When AgCaCuLa (F-43m) is calculated with r2SCAN, the Drude plasma frequency is 4.40 eV, the square root of the mean-square Fermi velocity is 4.94 ×10⁵ m/s and the ρλ is 13.2 ×10⁻¹⁶ Ω m².
We ran r2SCAN with spin–orbit coupling on electrons in Cu2O2SeTeY2 (P4mm) and found that its max. power factor/τ (Seebeck magnitude ≥ 100 μV/K, T = 300 K) is 2.5 ×10¹⁰ W/(m K² s).
We ran r2SCAN on BaCu2Ge2 (P4/nmm) and found that its atomic volume is 20.0 Å3/atom.
When Y7Rh2Pd2 (Imm2) is calculated with r2SCAN, the number of electrons in occupied 4d states per Y atom is 1.9, the centre of gravity of the occupied Y 4d states with respect to the Fermi energy is -1.92 eV, the number of electrons in occupied 4d states per Rh atom is 8.4, the centre of gravity of the occupied Rh 4d states with respect to the Fermi energy is -2.59 eV, the number of electrons in occupied 4d states per Pd atom is 9.3 and the centre of gravity of the occupied Pd 4d states with respect to the Fermi energy is -3.58 eV.
When barium trisulfide (Aea2) is calculated with r2SCAN+rVV10, the me* is 1.10 m0.
We ran r2SCAN on Co4PdPt5 (P4/mmm) and found that its mean interband ε″ (800–2500 nm) is 47.
When CrBrI2 (Amm2) is calculated with optPBE-vdW (remark: not the ground state), the ΔHf is -0.85 eV/atom.
When K5Mn2S6 (C2/c) is calculated with r2SCAN+rVV10, the number of electrons in occupied 3p states per K atom is 6.0, the centre of gravity of the occupied K 3p states with respect to the top of the valence band is -13.61 eV, the number of electrons in occupied 3d states per Mn atom is 5.4, the centre of gravity of the occupied Mn 3d states with respect to the top of the valence band is -2.91 eV, the number of electrons in occupied 3p states per S atom is 5.0 and the centre of gravity of the occupied S 3p states with respect to the top of the valence band is -2.32 eV.